Calculated properties

barium gallium selenide BaGa4Se7 (Pc) by SCAN → volume of the unit cell (Z = 2) 642.5 Å³
Al3Ga2BSb5As (Cm) by r²SCAN → volume of the unit cell 628.9 Å³, number of atoms in the cell 24
lanthanum chromium boride La2Cr2B3 (C2/m) by r²SCAN → volume of the unit cell (84 atoms) 1485 Å³, volume per atom 17.68 Å³
ordered In0.5Al0.5SnO3 (R3) by GGA-PBEsol → volume of the unit cell (hexagonal axes) 369.7 Å³, number of atoms in the cell 30, volume per atom 12.32 Å³
As7TeO20 (C2) by r²SCAN → volume of the unit cell (112 atoms) 1466 Å³
lithium zirconium bromide Li2ZrBr6 (P-31m) by MACE-MPA-0+D3(BJ) (machine-learned potential) → volume of the unit cell 238.8 Å³, number of atoms in the cell 9, volume per atom 26.53 Å³
HgMg5S3Se3 (P3m1) by GGA-PBEsol → volume of the unit cell 297.2 Å³, number of formula units Z 1, volume per atom 24.77 Å³
yttrium scandium tantalum oxide Y2ScTaO7 (Cmmm) by GGA-PBE → volume of the unit cell (22 atoms) 291.9 Å³
molybdenum nitride Mo2N (Pmmn) by GGA-PBEsol → volume of the unit cell (6 atoms) 70.44 Å³
CsCl-type CsH by GGA-PBE → volume of the unit cell (Z = 1) 57.44 Å³
zinc titanium oxide Zn2Ti2O5 (Cmc21) by r²SCAN+U → volume of the unit cell (144 atoms) 1617 Å³, volume per atom 11.23 Å³
RaNiP2O7 (P21/c) by r²SCAN+U → volume of the unit cell (44 atoms) 612.5 Å³
cesium actinium lanthanum sulfide Cs2AcLaS4 (P2/m) by PET-MAD-S 1.6 (machine-learned potential) → volume of the unit cell 267.5 Å³, number of formula units Z 1
MnSe2O5 (Pbcn) by r²SCAN+U → volume of the unit cell 460.5 Å³, number of atoms in the cell 32, volume per atom 14.39 Å³
CsBe2BS4 (Ima2) by r²SCAN+rVV10 → volume of the unit cell 711.0 Å³, number of atoms in the cell 32
Sr2CN2H2 (P-3m1) by r²SCAN → volume of the unit cell 118.9 Å³, number of formula units Z 1, volume per atom 16.98 Å³
K6OI4 (R-3c) by r²SCAN → volume of the unit cell (hexagonal axes, Z = 6) 2550 Å³
magnesium mercury telluride MgHg3Te4 (I-42m) by MS-PBEl → volume of the unit cell 561.1 Å³, number of formula units Z 2
Ba-Rh-Al compound Ba2Rh2Al (Immm) by r²SCAN → volume of the unit cell (Z = 2) 256.5 Å³
LiAlS2 (Pmc21) by r²SCAN → volume of the unit cell (Z = 2) 157.9 Å³, volume per atom 19.74 Å³
La2Hg2O2Te3 (I-4m2) by r²SCAN → volume of the unit cell 490.1 Å³, number of atoms in the cell 18, volume per atom 27.23 Å³
TiSi4C5 (Cm) by GFN1-xTB (tight binding) → volume of the unit cell 225.5 Å³, number of formula units Z 2, volume per atom 11.27 Å³
barium copper oxide BaCu3O4 (Cmmm) by N12 → volume of the unit cell (16 atoms) 237.2 Å³
InN (P4/nmm) by r²SCAN+rVV10 → volume of the unit cell 59.48 Å³, number of formula units Z 2, volume per atom 14.87 Å³